Compound  Space group  System  Functional  Remark  E_surf [J/m2]
(110)-oriented cubic AsB surface  -  -  r2SCAN+rVV10  -  1.81
(010)-oriented CrCs₂O₄ surface  Pnma  no spin  DFT-r2SCAN  -  0.25
(100)-oriented B₂NP surface  P-4m2  4.3 Å film  TPSS  doubtful: it includes the strain energy of another functional's geometry  1.64
(010)-oriented BaF₁₀Zr₂ surface  C2/c  outermost layer 2 F, subsurface BaF₂  DFT-r2SCAN  -  0.36